Calculated properties

| Compound | Space group | System | Method | Remark | Result |
|---|---|---|---|---|---|
| NiAl/BAs(001) contact | - | - | r2SCAN with HSE06 band edges | this method failed a lab check: a barrier's change between two contacts on one III–V crystal; this method failed a lab check: a barrier's change between two nitrides or other such compounds on Si or Ge | electron Schottky barrier 1.32 eV; hole Schottky barrier 0.44 eV |
| orthorhombic Ga₂Ge₂Ir₂OsZn | Pnn2, #34 | - | DFT-r2SCAN | - | atomic volume 15.0 Å^3/atom |
| Hg3SeF4 | Cc | - | phonons at Γ and the response to a field (r2SCAN+rVV10) | - | static dielectric constant used in AMSET 10.9; effective polar phonon frequency in energy units 27 meV |
| Ba3SrO4 | Cmmm | N on O's site, site 4h at 0.26 0 0.5, in the growth that favours it most | r2SCAN with HSE06 band edges | - | defect formation energy at mid-gap 1.14 eV |